Computed values

Compound & Symmetry & Theory & Result \\
\hline
Li$_3$Sb & Fm$\bar{3}$m & DFT-PBEsol & volume of the conventional unit cell 273.5 Å³; number of formula units Z 4 \\
Nb3WS6 & R3 & DFT-PBEsol & cell volume V (hexagonal axes, 30 atoms) 515.5 Å³ \\